AgAl2O2(AsO4) (C2/c)
functional: r²SCAN
distance between the nearest arsenic and oxygen atoms: 1.67 angstrom
distance between the nearest aluminum and oxygen atoms: 1.77 angstrom
distance between the nearest silver and oxygen atoms: 2.40 angstrom

SrCdZnO3 (P2_1/m, No. 11)
functional: r²SCAN
distance between the nearest zinc and oxygen atoms: 1.97 angstrom
distance between the nearest cadmium and oxygen atoms: 2.30 angstrom
distance between the nearest strontium and oxygen atoms: 2.54 angstrom

Sr2IF3 (C2/m, No. 12)
functional: r²SCAN
distance between the nearest strontium and fluorine atoms: 2.35 angstrom
distance between the nearest iodine and fluorine atoms: 3.43 angstrom

NaTh2P3 (Immm, No. 71)
functional: r²SCAN+rVV10
distance between the nearest thorium and phosphorus atoms: 2.87 angstrom
distance between the nearest sodium and phosphorus atoms: 2.88 angstrom

Zn2TeSe (R3m, No. 160)
functional: r²SCAN+rVV10
distance between the nearest zinc and selenium atoms: 2.44 angstrom
distance between the nearest zinc and tellurium atoms: 2.59 angstrom

Ba6RhPtAu2 (R3)
functional: r²SCAN
distance between the nearest barium and rhodium atoms: 3.07 angstrom
distance between the nearest barium and platinum atoms: 3.15 angstrom
distance between the nearest barium and gold atoms: 3.28 angstrom

Na2AgBiBr6 (R3, No. 146)
functional: r²SCAN+rVV10
distance between the nearest silver and bromine atoms: 2.80 angstrom
distance between the nearest bismuth and bromine atoms: 2.86 angstrom
distance between the nearest sodium and bromine atoms: 2.88 angstrom

CaSb3O4Br3 (I4mm)
functional: r²SCAN+rVV10
distance between the nearest antimony and oxygen atoms: 2.10 angstrom
distance between the nearest calcium and oxygen atoms: 2.35 angstrom
distance between the nearest calcium and bromine atoms: 3.06 angstrom
distance between the nearest antimony and bromine atoms: 3.06 angstrom

La6Sb5Te (C2/m, No. 12)
functional: r²SCAN+rVV10
distance between the nearest lanthanum and antimony atoms: 3.22 angstrom
distance between the nearest lanthanum and tellurium atoms: 3.30 angstrom

Rb4Be3O5 (C2/c)
functional: r²SCAN
distance between the nearest beryllium and oxygen atoms: 1.52 angstrom
distance between the nearest rubidium and oxygen atoms: 2.72 angstrom

Hf3Ti2Ge3 (P6_3/mcm, No. 193)
functional: r²SCAN
first-neighbor distance r(Ti–Ti): 2.67 angstrom
distance between the nearest hafnium and germanium atoms: 2.71 angstrom

TmOsB2 (Pnma, No. 62)
functional: r²SCAN
first-neighbor distance r(B–B): 1.77 angstrom
distance between the nearest osmium and boron atoms: 2.23 angstrom
distance between the nearest thulium and boron atoms: 2.57 angstrom

SrPb3Se4 (I4/mmm)
functional: r²SCAN+rVV10
distance between the nearest lead and selenium atoms: 3.08 angstrom
distance between the nearest strontium and selenium atoms: 3.08 angstrom

Nb2FeRuSb2 (Pm, No. 6)
functional: r²SCAN
distance between the nearest niobium and iron atoms: 2.53 angstrom
distance between the nearest iron and antimony atoms: 2.56 angstrom
distance between the nearest niobium and ruthenium atoms: 2.62 angstrom
distance between the nearest ruthenium and antimony atoms: 2.64 angstrom

Sc4BCl6 (Pbam)
functional: r²SCAN
distance between the nearest scandium and boron atoms: 2.33 angstrom
distance between the nearest scandium and chlorine atoms: 2.57 angstrom

Mg2FeV3O11 (P-1)
functional: r²SCAN+U
distance between the nearest vanadium and oxygen atoms: 1.62 angstrom
distance between the nearest magnesium and oxygen atoms: 1.93 angstrom
distance between the nearest iron and oxygen atoms: 1.97 angstrom

TaPd3Au4 (C2/m, No. 12)
functional: r²SCAN
first-neighbor distance r(Pd–Pd): 2.71 angstrom
first-neighbor distance r(Au–Au): 2.80 angstrom
distance between the nearest tantalum and gold atoms: 2.80 angstrom
distance between the nearest tantalum and palladium atoms: 2.81 angstrom

MgFeB4 (Cmmm, No. 65)
functional: r²SCAN
first-neighbor distance r(B–B): 1.69 angstrom
distance between the nearest iron and boron atoms: 2.14 angstrom
distance between the nearest magnesium and boron atoms: 2.47 angstrom

La2MgCoZn (P4/mmm)
functional: r²SCAN
distance between the nearest cobalt and zinc atoms: 2.41 angstrom
distance between the nearest lanthanum and cobalt atoms: 2.61 angstrom
distance between the nearest lanthanum and magnesium atoms: 3.55 angstrom

YbMnF5 (C2/c, No. 15)
functional: r²SCAN+U
distance between the nearest manganese and fluorine atoms: 2.02 angstrom
distance between the nearest ytterbium and fluorine atoms: 2.11 angstrom

Sc2Zn (P6_3/mmc, No. 194)
functional: r²SCAN
distance between the nearest scandium and zinc atoms: 2.74 angstrom
first-neighbor distance r(Sc–Sc): 3.14 angstrom

TlHoGeCl6 (P312, No. 149)
functional: r²SCAN+rVV10
distance between the nearest holmium and chlorine atoms: 2.62 angstrom
distance between the nearest germanium and chlorine atoms: 2.66 angstrom
distance between the nearest thallium and chlorine atoms: 3.15 angstrom

CaYRh4Ge4 (P4/mmm, No. 123)
functional: r²SCAN
distance between the nearest rhodium and germanium atoms: 2.43 angstrom
distance between the nearest yttrium and germanium atoms: 3.18 angstrom
distance between the nearest calcium and germanium atoms: 3.20 angstrom

HfIrPt (Cmcm, No. 63)
functional: r²SCAN
distance between the nearest hafnium and platinum atoms: 2.75 angstrom
distance between the nearest hafnium and iridium atoms: 2.78 angstrom

La3ONS2 (C2/m, No. 12)
functional: r²SCAN
distance between the nearest lanthanum and nitrogen atoms: 2.26 angstrom
distance between the nearest lanthanum and oxygen atoms: 2.40 angstrom
distance between the nearest lanthanum and sulfur atoms: 2.92 angstrom

Sr2Ir(OH)8 (P21/c)
functional: r²SCAN
distance between the nearest oxygen and hydrogen atoms: 0.97 angstrom
distance between the nearest iridium and oxygen atoms: 1.99 angstrom
distance between the nearest strontium and oxygen atoms: 2.49 angstrom

Co2FeF8 (Fmm2)
functional: r²SCAN+U
distance between the nearest cobalt and fluorine atoms: 1.87 angstrom
distance between the nearest iron and fluorine atoms: 1.88 angstrom

Au2Ga3Al (P-4m2)
functional: r²SCAN
distance between the nearest gold and aluminum atoms: 2.60 angstrom
distance between the nearest gold and gallium atoms: 2.60 angstrom

Y3Al4 (Immm, No. 71)
functional: r²SCAN
first-neighbor distance r(Al–Al): 2.59 angstrom
distance between the nearest yttrium and aluminum atoms: 3.09 angstrom

NaIn2SbO6 (R3, No. 146)
functional: r²SCAN
distance between the nearest antimony and oxygen atoms: 1.99 angstrom
distance between the nearest indium and oxygen atoms: 2.10 angstrom
distance between the nearest sodium and oxygen atoms: 2.24 angstrom

CsScSn2Cl8 (P-3, No. 147)
functional: r²SCAN+rVV10
distance between the nearest tin and chlorine atoms: 2.45 angstrom
distance between the nearest scandium and chlorine atoms: 2.48 angstrom
distance between the nearest cesium and chlorine atoms: 3.56 angstrom

ErAuIn (P-62m)
functional: r²SCAN
distance between the nearest gold and indium atoms: 2.81 angstrom
distance between the nearest erbium and gold atoms: 3.05 angstrom